Q: What does r²SCAN+rVV10 give for InSb2Se3S3 (space group P-31m)?
A: The volume of the unit cell is 444.6 Å³ and the number of atoms in the cell is 18.

Q: What does DFT (PBEsol) give for lithium tantalum niobium oxide (Li3TaNb2O9) (space group Cm)?
A: The volume of the unit cell (30 atoms) is 368.1 Å³ and the volume per atom is 12.27 Å³.

Q: What does DFT (PBEsol) give for delafossite CuRhO2 (space group R-3m)?
A: The volume of the unit cell (hexagonal axes, 12 atoms) is 138.5 Å³ and the volume per atom is 11.54 Å³.

Q: What does DFT (r2SCAN) give for mercury zinc selenide (HgZnSe2) (space group P6_3mc)?
A: The volume of the unit cell is 207.8 Å³ and the number of formula units Z is 2.

Q: What does DFT (PBE) give for ordered Hf0.5Ti0.5O2 (space group I-4m2)?
A: The volume of the unit cell (12 atoms) is 156.2 Å³.

Task: estimate the DFT (r2SCAN) result for KVF2Cl2 (space group P4/mmm).
Answer: volume of the unit cell (6 atoms) 122.0 Å³

Q: What does DFT (r2SCAN) give for potassium rhodium sulfide (KRh4S8) (space group C2/m)?
A: The volume of the unit cell (26 atoms) is 473.7 Å³.

Task: estimate the MACE-MPA-0 (machine-learned potential) result for InGaAl2P4 (space group I-42m).
Answer: volume of the unit cell 354.8 Å³ and number of atoms in the cell 16